DFT results

[RPBE against the same structure] SnIrHf in P-62m, compare: structure: relative energy ΔE_RPBE with respect to the trial's reported lower-energy structure = 30 meV atom⁻¹
[RPBE against the same structure] MoLi4O5 in P-1, compare: structure: relative energy ΔE_RPBE with respect to the trial's reported lower-energy structure = 49 meV atom⁻¹
[RPBE against the same structure] rock-salt ScS in Fm-3m, compare: structure: relative energy ΔE_RPBE with respect to the trial's reported lower-energy structure = 19 meV atom⁻¹
[RPBE against the same structure] osmium(IV) oxide in I4/m, compare: structure: relative energy ΔE_RPBE with respect to the trial's reported lower-energy structure = 60 meV atom⁻¹
[RPBE against the same structure] PtMg in P2_13, compare: structure: relative energy ΔE_RPBE with respect to the trial's reported lower-energy structure = 142 meV atom⁻¹
[RPBE against the same structure] diyttrium tritelluride in R-3m, compare: structure: relative energy ΔE_RPBE with respect to the trial's reported lower-energy structure = 47 meV atom⁻¹